Calculated properties

At the MS2 level, hexagonal Tl₃I₂Br (space group P-6m2, #187) shows a conventional cell volume (Z = 1) of 242.9 Å³.